First-principles data

BaPb₂S₃ (I4/mmm, tetragonal) was studied in r2SCAN+rVV10, where its unit-cell volume equals 341.2 Å³ and its number of formula units Z equals 2.

Within r2SCAN+U, NaPb2NpBr8 (P2/m) is found to have a unit cell volume of 432.2 Å³ and a number of formula units Z of 1.

Within r2SCAN+U, cubic cobalt monoxide (Fm-3m, cubic) is found to have a unit cell volume (8 atoms) of 77.36 Å³.

Within r2SCAN, SrPd₂Ge₂ (I4/mmm, tetragonal) is found to have a conventional cell volume of 199.1 Å³ and a number of atoms in the cell of 10.

Ba₂TiVS₆ (P-3m1, trigonal) was studied in PET-OMAD-S (machine-learned potential), where its conventional cell volume (Z = 1) equals 213.2 Å³.

Within LDA, Ti₂S (P6₃/mmc, hexagonal) is found to have a volume of the conventional unit cell of 91.05 Å³ and a number of atoms in the cell of 6.

MgSiF₆·2H₂O (P-1, triclinic) was studied in r2SCAN+rVV10, where its volume of the conventional unit cell equals 125.7 Å³ and its number of atoms in the cell equals 14.

Within r2SCAN, LiZnPSe₄ (I-4, tetragonal) is found to have a conventional cell volume (Z = 2) of 348.7 Å³ and a volume per atom of 24.91 Å³.

Hf₃As₂ (Pnma, orthorhombic) was studied in r2SCAN, where its unit cell volume equals 387.4 Å³, its number of atoms in the cell equals 20 and its volume per atom equals 19.37 Å³.

C₂₃H₂₅NO₄ (P-1, triclinic) was studied in r2SCAN+D3(BJ), where its volume of the conventional unit cell (106 atoms) equals 979.3 Å³.

Ge₃S₂Te (P-3m1, trigonal) was studied in PET-MAD-S 1.6 (machine-learned potential), where its unit-cell volume equals 132.7 Å³ and its number of formula units Z equals 1.

Within PET-OMAD-S (machine-learned potential), WSn₃O₈ (Pmmm, orthorhombic) is found to have a volume of the conventional unit cell of 145.5 Å³ and a number of formula units Z of 1.

fcc platinum was studied in MEAM (force field), where its unit cell volume equals 60.11 Å³, its number of atoms in the cell equals 4 and its volume per atom equals 15.03 Å³.

Ba3TaHf2O9 (P4/mmm) was studied in SevenNet-l3i5 (machine-learned potential), where its unit cell volume (Z = 1) equals 219.0 Å³.

Within HSE06, PdAu (C2/m, monoclinic) is found to have a unit cell volume (Z = 4) of 129.7 Å³.

ordered Sn₀.₅Si₀.₅C (P6₃mc, hexagonal) was studied in PET-OMAD-S (machine-learned potential), where its cell volume equals 104.5 Å³ and its number of atoms in the cell equals 8.

Within r2SCAN, SrCoSi₆ (P4/mmm, tetragonal) is found to have a volume of the unit cell (Z = 1) of 130.3 Å³ and a volume per atom of 16.29 Å³.

Within LDA, titanium(IV) oxychloride (P4/mmm, tetragonal) is found to have a unit-cell volume (4 atoms) of 82.11 Å³.

Within r2SCAN, Ba₄Zn₂BiAsSb₂ (Pm, monoclinic) is found to have a volume of the conventional unit cell (10 atoms) of 351.5 Å³.

CdSe (Fm-3m) was studied in LDA, where its volume of the conventional unit cell equals 171.9 Å³ and its number of formula units Z equals 4.

Within MS0, MgIr₂ (Fd-3m, cubic) is found to have a cell volume (Z = 8) of 382.4 Å³.

NaTl-type LiIn was studied in r2SCAN+rVV10, where its cell volume V equals 313.6 Å³ and its number of atoms in the cell equals 16.

Within r2SCAN, CsCu₂Se₂ (Pmm2, orthorhombic) is found to have a conventional cell volume of 166.4 Å³, a number of atoms in the cell of 5 and a volume per atom of 33.27 Å³.

Within r2SCAN, PbMg2HgTe4 (P2/m) is found to have a volume of the unit cell of 235.4 Å³, a number of formula units Z of 1 and a volume per atom of 29.43 Å³.